## SnCdCu₂S₂Se₂ (Fmm2, no. 42)
SevenNet-0 (machine-learned potential) results
remark: without LO-TO splitting
ω_max(Γ): 272 cm⁻¹

## Ni₆Si₂P (P6̄2m, no. 189)
DFT-r2SCAN results
remark: metallic, and in good metals electrons carry most of the heat
B/G ratio: 3.14
speed of longitudinal sound waves: 6.38 km s⁻¹
shear sound velocity: 3.01 km s⁻¹
average elastic wave velocity vm: 3.39 km s⁻¹
θ_Debye: 456 K
κph,min: 1.4 W/(m·K)

## Ag₂P₂O₇ (C2/m, no. 12)
HISS results
average volume per atom: 13 Å³ per atom

## Mg₅O₆H₂ (P3̄m1, no. 164)
r2SCAN+rVV10 results
electric field gradient (EFG) Vzz at hydrogen nuclei: 4.62 ×10²¹ V/m²
EFG asymmetry parameter η at the H site: 0.00
unsigned quadrupole coupling constant (QCC) of H: 0.319 MHz
highest nuclear quadrupole resonance frequency of hydrogen: 0.240 MHz

## AlIn₂Pd₄Y (R3̄m, no. 166)
DFT-r2SCAN results
average volume per atom: 18 Å³ per atom

## ScCs₃Sb₂ (Ibam, no. 72)
r2SCAN+rVV10 results
electron density-of-states effective mass: 0.73 mₑ
effective density of states at the conduction band edge at 300 K: 1.6e+19 cm^-3
ΔE to next CB: 0.26 eV
mh: 0.69 mₑ
hole DOS effective mass: 1.1 mₑ
valence band effective density of states Nv at 300 K: 3e+19 cm^-3

## AlAu3O6 (C2/m), +0.5% uniaxial strain along [010]
DFT-HSE06 results
remark: doubtful: two programs disagree under PBEsol
unit-cell edge length a: 9.077 Å

## Fe2SbI8 (Cm)
r2SCAN+U+rVV10 results
occupation n_3d per Fe atom: 6.2
centroid of the occupied Fe 3d PDOS (E_VBM = 0): -4.81 eV
occupation n_5s per Sb atom: 2.0
centroid of the occupied Sb 5s PDOS (E_VBM = 0): -8.40 eV
occupation n_5p per Sb atom: 2.4
occupation n_5p per I atom: 5.3